## AuGaS2 [Cc], at 600 K
DFT-r2SCAN results
single-grain lattice thermal conductivity κ_l (a axis, 100 nm grain): 1.2 W/(m·K)
grain-interior phonon thermal conductivity parallel to b at 100 nm grain size: 0.61 W/(m·K)
lattice thermal conductivity along the c axis within a single 100 nm grain: 0.78 W/(m·K)

## SrBiFeTiO6 [Pc]
r2SCAN+U results
largest site-resolved magnetic moment: 3.89 Bohr magnetons
spontaneous magnetization: 0.00 T
E(lowest non-FM order) − E(FM): -157 meV per magnetic atom

## ZrZn2Ga3 [Cmmm]
DFT-r2SCAN results
density of states at the Fermi level: 0.23 per eV per atom

## I4/mcm CuAl2(110) on Pnna BiTaO4(010)
r2SCAN+rVV10 results
minimum distance across the interface d_min: 1.80 angstrom
interface dipole barrier: 1.24 eV

## Al2SiTe [I-42d], Si(Al)
DFT-HSE06 results
remark: further charges may be stable
charge-state transition level (+1/-1) referenced to the VBM: 1.32 eV
charge-state transition level (+1/-1) under the CBM: 0.26 eV

## Li2Sr2UTe5 [C2/m]
r2SCAN+rVV10 results
max. atomic-sphere spin moment m_s: 2.21 Bohr magnetons

## HfNiPdGa [F-43m]
DFT-r2SCAN results
remark: metallic, and in good metals electrons carry most of the heat
B/G ratio: 10.1
v_l: 4.11 km/s
shear-wave speed c_s: 1.22 km/s
Debye-averaged speed of sound: 1.39 km/s
Θ_D: 167 K
minimum lattice thermal conductivity: 0.60 W/(m·K)

## LiCaCl3 [R3c]
DFT-HSE06 results
harmonic mean of the directional hole effective masses: 1.371 mₑ

## TiPtAu [I4mm]
SevenNet-0 (machine-learned potential) results
G_Hill: 24.69 GPa
aggregate Young's modulus Y (VRH): 70.38 GPa
elastic stiffness coefficient c11: 178.0 GPa
elastic stiffness coefficient c12: 172.7 GPa
elastic stiffness coefficient c13: 123.6 GPa
elastic stiffness coefficient c33: 214.1 GPa

## Co2NiPt [Cmcm]
DFT-r2SCAN results
shear modulus μ: 82 GPa
Young modulus: 220 GPa

## Ta3Sb2S6 [P63/mcm]
DFT-r2SCAN results
L* value: 67
CIELAB red-green coordinate a*: 2
b*: 4
CIE 1976 a,b chroma: 5

## HfVFe4 [F-43m]
DFT-r2SCAN results
Re ε_r at 633 nm wavelength: -3.6
ε″(633 nm): 31

## Y2MnNi3P4 [P-4m2]
DFT-r2SCAN results
max. atomic-sphere spin moment m_s: 3.19 Bohr magnetons

## Cs2PdAs2 [Cmcm], (130) face
r2SCAN+rVV10 results
remark: may be polar
surface energy: 0.4 J/m2

## TlCdMnBr5 [C2/c]
r2SCAN+U+rVV10 results
mean atoms-in-molecules (AIM) basin volume for Tl: 32.7 Å3
mean atoms-in-molecules (AIM) basin volume for Cd: 17.3 Å3
mean atoms-in-molecules (AIM) basin volume for Mn: 15.2 Å3
mean atoms-in-molecules (AIM) basin volume for Br: 38.0 Å3

## α-GaGeTe(0001)/rhombohedral LaSb5O12(10-11)
r2SCAN+rVV10 results
separation work: 0.22 J/m2
minimum distance across the interface d_min: 3.05 angstrom
interface dipole barrier: -0.85 eV

## Fm-3m Ca(111) on Im-3m W(111)
r2SCAN+rVV10 results
separation work: 2.45 J/m2
minimum distance across the interface d_min: 2.86 angstrom
contact potential difference Φ(Ca) − Φ(W): -1.07 eV

## SrCu2GeSe4 [Ama2]
DFT-r2SCAN results
remark: signs depend on the cell's orientation
piezoelectric strain coefficient d15: 2.5 pC/N
piezoelectric strain coefficient d24: -1.6 pC/N
piezoelectric strain coefficient d31: 4.5 pC/N
piezoelectric strain coefficient d32: -5.5 pC/N
piezoelectric strain coefficient d33: -0.8 pC/N

## Ag2CoAlF7 [P-1]
r2SCAN+U results
shear modulus μ: 28.0 GPa
Young modulus: 75.1 GPa
Poisson's ratio: 0.34
calculated density: 5.19 g/cm³
hydrostatic bulk modulus: 78.2 GPa
universal anisotropy index A^U: 0.28

## C24H26Cl2CoN4O16 [P-1]
r2SCAN+rVV10 results
rate of change of the band gap with pressure: -60.3 meV/GPa
computed bandgap volume deformation potential α_V: 0.89 eV
computed derivative of the smallest direct gap with respect to ln V: 0.73 eV
hydrostatic bulk modulus: 14.7 GPa

## ordered Mg0.25Cd0.75Te [I-42m], Te(Cd), site 4d at 0 0.5 0.25
r2SCAN+rVV10 with HSE06 band edges results
ZPL energy for electron capture by the +1 charge state: 1.43 eV
relaxation energy for electron capture in charge state +1: 0.48 eV
average phonon energy for electron capture in charge state +1: 15 meV
Huang–Rhys factor (lower bound) for electron capture in the +1 charge state: 31.0
configuration-coordinate crossing-point barrier for electron capture by the +1 charge state: 0.47 eV
PL peak position for radiative electron capture by the +1 charge state: 0.95 eV

## Co2Si [P-62m]
DFT-PBEsol results
remark: without LO-TO splitting
maximum zone-center phonon frequency (no LO-TO splitting): 517 cm^-1

## Cu2AsPO7 [Cm]
r2SCAN shifted to the HSE06 gap results
direct absorption edge (α = 1 μm⁻¹): 4.27 eV
computed optical absorption onset relative to E_g: 0.09 eV
direct absorption edge (α = 10 μm⁻¹): 4.34 eV
direct-transition absorption coefficient α(589 nm): 0.00 per μm
maximum theoretical PV efficiency for a 0.5-micrometer-thick absorber (direct absorption only): 0.0 %

## Si8C2Sn5Ge [Amm2]
DFT (LDA) results
remark: doubtful: it includes the strain energy of another functional's geometry
alloy formation enthalpy from the Pmm2 parent compounds Si4CGe3 and Si4CSn3: 27.75 meV/atom